{"compound": "LiMgLa2Ru2Si4", "space_group": "#21", "system": "biaxial ε∥ = +3%, (001) plane", "method": "HSE06", "density of states within about 0.2 eV of the Fermi level [states/eV per atom]": 0.558, "energy relative to the unstrained cell [meV/atom]": 17.61, "mean in-plane stress, positive in tension [GPa]": 4.893}
{"compound": "CaCoO2", "space_group": "#123", "system": "under 4 GPa", "method": "OFR2", "remark": "doubtful", "density of states within about 0.2 eV of the Fermi level [states/eV per atom]": 0.691, "mean Fermi velocity [10⁵ m/s]": 2.584}